Calculated properties

monoclinic Rb3GeS3 in C2/m, no. 12
functional: r2SCAN+rVV10
bulk over shear modulus: 1.74
longitudinal sound speed: 3.52 km/s
transverse sound speed: 2.01 km/s
mean sound speed: 2.23 km/s
Debye temperature: 213 K
minimum lattice thermal conductivity: 0.43 W/(m K)

tetragonal MgNi2Ge2 in I4/mmm, no. 139
functional: r2SCAN
unscreened plasma energy of free electrons: 5.48 eV
least unscreened plasma energy over polarisations: 5.22 eV
lowest plasmon: 16.34 eV
plasmonic quality −ε1/ε2 at 633 nm: 0.64
sunlight absorbed by an opaque piece: 37 %
daylight through a 10 nm film: 40 %

Co2MnGe0.25Sn0.75 in Fm-3m, no. 225, random substitutional alloy
functional: r2SCAN
volume: 12.7 Å³/atom

Ta4Rh5Zn in P4/mmm
functional: r2SCAN
interband ε2 (0.5 eV): 61
interband ε2 (0.75 eV): 31
interband ε2 (1 eV): 21
interband ε2 (1.25 eV): 17
interband ε2 (1.5 eV): 18
interband ε2 (2 eV): 26

orthorhombic VSi2 in Cmcm, no. 63
functional: r2SCAN
density: 4.60 g/cm³
cohesive energy: 4.94 eV/atom
states at Fermi level: 0.451 per eV per atom
experiment: VSi2 (CrSi2 type, P6222): density = 4.71 g/cm³ (X-ray)

NiMoO4 in Cmcm
functional: r2SCAN+U
rms displacement at 298 K (Ni, a): 0.074 Å
rms displacement at 298 K (Ni, b): 0.077 Å
rms displacement at 298 K (Ni, c): 0.074 Å
rms displacement at 298 K (Mo, a): 0.064 Å
rms displacement at 298 K (Mo, b): 0.068 Å
rms displacement at 298 K (Mo, c): 0.077 Å

rhombohedral PtSSe in R-3m, no. 166
functional: r2SCAN+D3(BJ)
volume: 20.2 Å³/atom

rhombohedral CBrN in R3m, no. 160, in the unit cell of CIN
functional: HSE06+BSE
binding energy of the lowest direct exciton: 3.387 eV
energy of the lowest bright exciton: 3.532 eV
refractive index at 589 nm with excitons: 1.699